| Compound | Symmetry | Method | Remark | Result |
|---|---|---|---|---|
| Mo₄TaC | I4/mmm | r²SCAN | - | magnetic moment 0.00 μB/formula unit |
| Cs2Rb7I9 | Amm2 | r²SCAN | - | total spin moment 0.00 μB/formula unit |
| Fe6CrMo2Mn3 | Immm | GAM | doubtful; another spin order may be lower | total spin moment 17.42 μB/formula unit |
| LaAsO | P2₁/m | r²SCAN+rVV10 | - | magnetic moment 0.00 μB/formula unit |